DFT results

At the TASK level, selenium on a lattice site (Se_{C}) in diamond (carbon) (sublattice concentration 1/54) (remark: doubtful: the moment doesn't fit the electron count, so bands are partly filled on this k-mesh) shows a reflectance at 589 nm of 7.421 %, a refractive index at 589 nm of 0.955, an extinction coefficient at 589 nm of 0.551, a refractive index at 193 nm of 2.809 and an extinction coefficient at 193 nm of 0.374.
According to r2SCAN with HSE06 band edges, Fe on Cu's site in Cu2WO4 (P-1) (site 2i at 0.22 0.7 0.4) has an E(+1/0) - E_VBM of 1.55 eV, a donor ionization energy (+1/0) of 0.78 eV, an acceptor ionization energy (0/−1) of 2.30 eV and an E_CBM - E(0/−1) of 0.04 eV.
According to r2SCAN+rVV10, NbW3Te6Se2 (Pmm2) has an optical absorption per unit volume of a small spherical particle in water between 400 and 700 nm of 6.5 μm²/μm³ and an optical absorption per unit volume of a small spherical particle in water between 700 and 1350 nm of 0.72 μm²/μm³.
According to r2SCAN+U, Mn2VO6 (manganese vanadium oxide) (No. 136) (evaluated at temperature T = 600 K) has a cutoff frequency for 50% of the phonon heat transport in 100 nm grains of 158 cm^-1 and a cutoff frequency for 90% of the phonon heat transport in 100 nm grains of 340 cm^-1.
According to MPB, on r2SCAN with the gap of G₀W₀@r2SCAN, BaZr(BO3)2 (R-3c) (gap: G0W0) has a minimum wavelength for anomalous GVD in a waveguide of 568 nm.
According to r2SCAN+rVV10, the hexagonal InGaO3(0001)/hexagonal perovskite Ba5Ta4O15(0001) interface has an interfacial work of separation of 0.50 J/m^2, a minimum distance across the interface d_min of 1.97 Å and an interface dipole potential step ΔV of 1.31 eV.
According to r2SCAN with HSE06 band edges, hafnium-site aluminum (Al_{Hf}) in hafnium titanate (HfTiO4) (No. 13) (remark: further charges may be stable) has an emission linewidth at 300 K for electron capture by the 0 charge state of 0.69 eV.
According to r2SCAN+rVV10, the rhombohedral Sb(0001)/hexagonal Ta3AlC2(0001) interface has an interfacial work of separation of 2.14 J/m^2, a minimum distance across the interface d_min of 2.71 Å and a contact potential difference of -1.04 eV.
At the PBEsol+DMFT at 600 K with a fixed double counting level, intermetallic TiCo7 (No. 225) shows a share of the density of states projected onto magnetic ions at the poorer gap edge in dynamical mean-field theory (0 if there is no gap or a wide band sets it) of 0.00 % and a mean long-time local moment on cobalt in dynamical mean-field theory of 0.51 μ_B.
At the r2SCAN+SOC level, Co2GaGe (cobalt gallium germanide) (No. 123) shows a cobalt orbital moment m_orb for S ∥ c of 0.024 μ_B and a cobalt orbital moment m_orb for S ∥ a of 0.024 μ_B.
At the dielectric-dependent PBE0 level, the 4H-SiC–a-La0.7Ta0.3O1.8 interface (remark: a learned potential made the glass) shows a calculated Eg,ins of 5.670 eV.
According to r2SCAN+rVV10 shifted to the HSE06 gap, NbSe2Br2 (No. 2) has a calculated absorption onset energy minus bandgap of 0.17 eV, a photon energy at which the direct absorption coefficient reaches 10 μm⁻¹ of 3.17 eV, a direct absorption coefficient at 589 nm of 1.5 per μm and a η_max of an ideal 0.5 μm thick solar cell (direct transitions only) of 19.2 %.